Simulation summary

When monoclinic V2O3F4 [C2/c, No. 15] is calculated with r2SCAN+U, the formation energy from the elements is -2.61 eV atom⁻¹.
When rhombohedral CsTcH8 [R3m, No. 160] is calculated with DFT-r2SCAN, the formation energy from the elements is -0.12 eV atom⁻¹.